Computed values

Formula & Symmetry & Method & Result \\
\hline
Al$_3$PAsSb & Cm & DFT-LDA & volume of the unit cell 567.1 Å³; number of formula units Z 4; volume per atom 23.63 Å³ \\
ramsdellite-type titanium dioxide & - & HSE06 hybrid DFT & volume of the unit cell 136.3 Å³; number of atoms in the cell 12 \\
Mg$_2$AuInSe$_4$ & Cm & PET-MAD-S 1.6 (machine-learned potential) & cell volume 430.0 Å³; number of formula units Z 2; volume per atom 26.88 Å³ \\
La2Rh3Au & R-3m & MACE-MPA-0 (machine-learned potential) & conventional cell volume (hexagonal axes, Z = 3) 356.8 Å³ \\
Rb₂AgCuTe₂ & P-6m2 & r2SCAN meta-GGA & unit-cell volume 198.0 Å³; number of formula units Z 1 \\
La$_4$CuO$_7$ & C2/m & PET-OMat-S (machine-learned potential) & unit cell volume 368.8 Å³; number of formula units Z 2 \\
NbZnCd$_2$In$_3$ & C2/m & GGA-PBEsol & cell volume V 298.4 Å³; number of formula units Z 2 \\
ordered Sn$_{0.25}$Si$_{0.25}$Ge$_{0.5}$ & P$\bar{4}$m2 & MACE-MPA-0 (machine-learned potential) & cell volume V (4 atoms) 99.98 Å³ \\
K2Ge2Se5 & C2/c & DFT-LDA & unit cell volume 961.8 Å³; number of atoms in the cell 36; volume per atom 26.72 Å³ \\
Ti$_4$Cr & I4/m & r2SCAN meta-GGA & cell volume V 159.9 Å³; number of formula units Z 2 \\
Ta$_2$NbWMo$_2$ & Cmmm & HSE06 hybrid DFT & unit cell volume (12 atoms) 198.8 Å³ \\
Li$_3$Cm(BO$_3$)$_2$ & P2$_1$/c & r2SCAN meta-GGA & cell volume V 513.6 Å³; number of atoms in the cell 48; volume per atom 10.70 Å³ \\
Ag$_5$Pd$_3$ & P2/m & GGA-PBEsol & volume of the unit cell 126.1 Å³; number of formula units Z 1; volume per atom 15.76 Å³ \\
Ta$_4$MoC$_4$ & I4/m & r2SCAN meta-GGA & cell volume V (Z = 2) 214.2 Å³ \\
SnSeTe & P3m1 & PBE+D3(BJ) & volume of the conventional unit cell 81.40 Å³; number of formula units Z 1; volume per atom 27.13 Å³ \\
MgRhSn2 & Cmcm & r2SCAN meta-GGA & unit cell volume (Z = 4) 325.4 Å³; volume per atom 20.34 Å³ \\